{"compound": "Ir2B", "space_group": "#194", "method": "optPBE-vdW", "cell volume (Z = 2) [Å³]": 73.45}